Compound & Symmetry & System & Method & Remark & Result \\
\hline
1T-HfSe2 & P-3m1 & - & r2SCAN+rVV10 & - & volume per atom 25.2 Å^3/atom \\
ordered Ge$_{0.75}$Si$_{0.25}$ & P$\bar{4}$m2 & uniaxial strain ε = +1.5% along [001] & r2SCAN & - & volume per atom 22.2 Å^3/atom \\
Mg3ZrCo8 & P3m1 & - & r2SCAN & - & Drude plasma energy ħΩ_p 3.80 eV; Fermi velocity v$_{F}$ (rms) 3.10 ×10⁵ m/s; bulk resistivity × electron mean free path 12.8 ×10⁻¹⁶ Ω m²; ω$_{p}$,min 3.62 eV; plasma frequency along the direction where it is highest 3.89 eV; ρλ product along the best axis 11.8 ×10⁻¹⁶ Ω m² \\
AgAu$_{5}$Cd$_{2}$ & I4/mmm & - & PET-MAD-S 1.6 (machine-learned potential) & - & lowest zone-center optical phonon frequency (negative if imaginary) 53.55 1/cm \\
CaSc2O4 & Pnma & +4.5% uniaxial strain along [010], other dimensions held & PBEsol & - & average electron effective mass 1.00 m_0 \\
MoCo2 & Cmcm & - & r2SCAN & - & Co–Co nearest-neighbor distance 2.52 angstrom; first-neighbor distance r(Mo–Co) 2.57 angstrom \\
Sr$_{6}$P$_{3}$O & Cmc2$_{1}$ & - & HSE06 & - & computed E$_{gap}$ 0.00 eV \\
C$_{6}$H$_{8}$N$_{2}$O$_{2}$ & P$\bar{1}$ & - & r2SCAN+rVV10 & - & N 2p orbital occupancy per atom 3.6; nitrogen 2p band centre (filled states only, valence band top at zero) -6.03 eV \\
V$_{2}$O$_{3}$F$_{3}$ & P1 & - & r2SCAN+U & - & volume per atom 12.5 Å^3/atom \\
bixbyite yttrium oxide & - & W$_\text{i}$ migration, 6+ charge state & HSE06 & In r2SCAN a form with the displaced host atom further from the guest, or the host further rearranged, lies up to 0.9 eV below the lowest compact form & 3D migration barrier 1.98 eV \\
magnesium tin nitride & Pmc2$_{1}$ & - & r2SCAN & - & shear modulus μ 67 GPa; Young's modulus 173 GPa \\
MnGe$_{2}$I$_{6}$ & C2/m & - & r2SCAN+rVV10 & - & calculated density 5.069 g/cm3; mean distance to the closest neighbouring atom 2.942 angstrom; cell parameter a 18.33 angstrom; cell length b 4.183 angstrom; lattice parameter c 8.453 angstrom; β (conventional cell) 103.6 deg \\
NiTiS$_{2}$ & Pnma & - & r2SCAN & - & average net Bader charge per Ni atom 0.34 e; average net Bader charge per Ti atom 1.70 e; average net Bader charge per S atom -1.02 e \\
Y$_{2}$Ge & P$\bar{6}$2m & - & r2SCAN & - & magnetic moment 0.66 Bohr magnetons per atom \\
Ni$_{3}$Pd$_{2}$Ga$_{8}$ & Cmmm & - & r2SCAN & - & unscreened Drude ħω_p 5.93 eV; lowest bare plasma energy over all polarisations 5.56 eV; lowest plasmon frequency 14.94 eV; localised surface plasmon Q factor (−ε$_{1}$/ε$_{2}$) for 633 nm light 0.53; opaque-surface solar absorptance α$_{sol}$ 32 %; visible light transmittance of a 10 nm film 33 % \\
GeB$_{2}$As$_{4}$O$_{11}$ & C2 & - & HSE06 & - & volume per atom 25.0 Å^3/atom \\
Na$_{2}$HgO$_{2}$ & I4/mmm & chlorine on the oxygen site (Cl$_\text{O}$), in the growth environment that most promotes this defect & r2SCAN with HSE06 band edges & - & energy of defect formation with the Fermi level at the gap centre 1.90 eV \\
Ni(NH3)4(SCN)2 & C2/m & - & r2SCAN+rVV10 & - & effective mass of electrons along the crystallographic b axis 4.5 m_0; conduction-band effective mass at 11° from [10$\bar{1}$] 4.6 m_0; conduction-band effective mass at 25° from [101] 8.1 m_0 \\
Li$_{3}$Zn$_{3}$ScTi$_{5}$O$_{16}$ & P2$_{1}$ & - & HSE06 & - & computed E$_{g}$ (direct) 4.83 eV; calculated density 4.23 g/cm3; decomposition energy (negative if stable) 2 meV atom⁻¹ \\
Hf$_{3}$SiO$_{8}$ & I$\bar{4}$2m & - & r2SCAN & - & band gap pressure coefficient 7.0 meV/GPa; computed bandgap volume deformation potential α$_{V}$ -1.67 eV; computed derivative of the smallest direct gap with respect to ln V -3.22 eV; incompressibility K 238 GPa \\
YTaB$_{4}$ & P6/mmm & - & PBEsol with spin–orbit coupling & - & ω$_{p}$ (E ∥ a) 4.7 eV; ω$_{p}$ (E ∥ c) 3.5 eV \\
PuSBr & Pmmn & - & r2SCAN+rVV10 & - & hole mass along the b-axis 7.8 m_0 \\
MgTi4InC2 & P-6m2 & - & r2SCAN & - & wavelength at the reflectance minimum 440 nm; dip reflectance 40 % \\
Ni4RuGa5 & P4/mmm & - & r2SCAN & - & N(E$_{F}$) 0.44 per eV per atom \\
barium yttrium oxide & Pnma & at T = 300 K & r2SCAN & - & phonon frequency below which 50% of the heat is carried 61 1/cm; phonon frequency below which 90% of the heat is carried 167 1/cm \\
Rh(111) on ZnF2(110) (rutile structure) & - & - & r2SCAN+rVV10 & this method failed a lab check: a work of adhesion's change between two substrates & work of interfacial separation per unit area 0.82 J/m²; min(W$_{sep}$, 2γ_metal) 0.82 J/m²; wetting angle 134 deg \\
La$_{2}$Pt$_{4}$AuSn$_{3}$ & P$\bar{4}$m2 & - & r2SCAN & - & La 5d orbital occupancy per atom 2.0; centroid of the occupied La 5d PDOS (E$_{F}$ = 0) -2.57 eV; La 4f orbital occupancy per atom 0.2; centroid of the occupied La 4f PDOS (E$_{F}$ = 0) -1.87 eV; Pt 5d orbital occupancy per atom 9.1; centroid of the occupied Pt 5d PDOS (E$_{F}$ = 0) -3.35 eV \\
Mo$_{4}$Se$_{3}$ & R$\bar{3}$m & in the unit cell of Bi$_{4}$Se$_{3}$ & optB86b-vdW & - & magnetic moment 0.83 Bohr magnetons per atom \\
TiCu4In & F-43m & - & r2SCAN & metallic, and in good metals electrons carry most of the heat & bulk modulus divided by modulus of rigidity 2.35; longitudinal acoustic velocity 5.06 km/s; transverse acoustic velocity 2.64 km/s; average sound velocity 2.95 km/s; θ$_{D}$ 366 K; κ$_{L}$,min 1.0 W/(m K) \\
La$_{3}$CuGeS$_{7}$ & P6$_{3}$ & copper antisite on the lanthanum site (Cu$_\text{La}$) & HSE06 & further charges may be stable & (-/2-) charge transition level above the VBM 1.04 eV; (-/2-) charge transition level below the CBM 1.66 eV \\
Ti$_{6}$O & P$\bar{3}$1m & - & r2SCAN & - & Δa/a$_{0}$ in percent at a ΔV/V$_{0}$ of 1% 0.34; percent change in lattice parameter c per 1% change in volume 0.31 \\
Fe4Rh2Pd2Pt & C2/m & - & r2SCAN & - & volume per atom 13.8 Å^3/atom \\